Simulation summary

Compound; Space group; Method; Result
LaScF6; P2/m; PBE; cell volume (Z = 1) 121.8 Å³
Cd2STe; R3m; LDA; cell volume (hexagonal axes, 12 atoms) 340.0 Å³
RbTbS2; R-3m; MACE-MPA-0+D3(BJ) (machine-learned potential); "cell volume (hexagonal axes) 323.2 Å³; number of atoms in the cell 12; volume per atom 26.94 Å³"
Lu3OsC4; Immm; r2SCAN; cell volume (Z = 2) 205.6 Å³
MgAg4P2; P42/mnm; PBEsol; cell volume (14 atoms) 249.1 Å³
MgBeH4; Cmcm; HSE06; cell volume (Z = 4) 213.6 Å³
Te2V2O9; Fdd2; PBEsol; cell volume (104 atoms) 1334 Å³
CuZnAs; Cmcm; optPBE-vdW; cell volume (12 atoms) 207.0 Å³
hexagonal copper(II) sulfide; -; r2SCAN; cell volume (Z = 6) 201.2 Å³
Hf2AlC MAX phase; -; r2SCAN; "cell volume (8 atoms) 132.3 Å³; volume per atom 16.54 Å³"
B19 MgCd; -; r2SCAN+rVV10; "cell volume 82.00 Å³; number of atoms in the cell 4"
CoPtF6; P-31c; PBEsol; cell volume (16 atoms) 187.8 Å³
orthorhombic perovskite scandium aluminate; -; r2SCAN; cell volume (Z = 4) 185.6 Å³
alpha-GeTe; R3m; PBEsol; "cell volume (hexagonal axes) 157.3 Å³; number of formula units Z 3"
TiMnFe4; F-43m; r2SCAN; cell volume (24 atoms) 309.1 Å³
NdOBr; P4/nmm; PBE; "cell volume 147.6 Å³; number of atoms in the cell 6"